Calculated properties

Q: What does r²SCAN with spin–orbit coupling give for orthorhombic Tl5PS4Cl2 in #38?
A: The spin splitting ΔE_VB is 0.00 meV, the CB spin splitting is 0.00 meV and the spin-splitting parameter α of the conduction band is 0.11 eV Å.

Task: estimate the r2SCAN result for tetragonal La2NiIr3Sb4 in #115.
Answer: volume 21.7 Å³ per atom

Task: estimate the r2SCAN result for hexagonal Y2NiP2 in #194.
Answer: mean Bader effective charge Q_B of Y 1.80 e, mean Bader effective charge Q_B of Ni -0.39 e and mean Bader effective charge Q_B of P -1.61 e

Q: What does rVV10 give for orthorhombic ordered TlOCl0.5I0.5 in #25?
A: The lowest zone-center optical phonon frequency (negative if imaginary) is 25.02 cm⁻¹.

Q: What does HSE06 give for tetragonal Rb3MnO4 in #121 (under 1 GPa)?
A: The calculated bandgap is 3.71 eV.

Task: estimate the vdW-DF3-opt2 result for monoclinic AsOF in #4 (P1 before optimization).
Answer: volume 16.3 Å³ per atom

Task: estimate the r2SCAN result for monoclinic Li2Ga7 in #8.
Answer: optical dielectric constant 25.61, lowest optical phonon frequency at Γ 68 cm⁻¹ and max. Gamma-point phonon frequency (incl. LO/TO splitting) 382 cm⁻¹

Q: What does r²SCAN+rVV10 give for monoclinic CuCrP2S6 in #14?
A: The abs(C_Q) for Cr is 3.68 MHz and the highest nuclear quadrupole resonance frequency of chromium is 2.09 MHz.

Task: estimate the r²SCAN+rVV10 result for orthorhombic C12H8Br2O in #37.
Answer: stiffness matrix element C11 13.1 GPa, stiffness matrix element C12 5.6 GPa, stiffness matrix element C13 8.8 GPa, stiffness matrix element C22 23.8 GPa, stiffness matrix element C23 6.4 GPa and stiffness matrix element C33 15.9 GPa

Task: estimate the r²SCAN+rVV10 result for trigonal Zn3SnSe5 in #156.
Answer: enthalpy of formation -0.68 eV per atom

Q: What does r2SCAN give for a crystalline TiZrC2 gate electrode on amorphous ZrO2, with 2 O/nm² at the interface (remark: a learned potential made the glass)?
A: The vacuum work function of the electrode cleaved from the insulator is 4.597 eV and the unrelaxed interfacial separation energy per unit area is 4.537 J m⁻².

Q: What does r2SCAN give for the (010) surface of TaGe in Cmcm?
A: The surface energy σ is 1.37 J m⁻².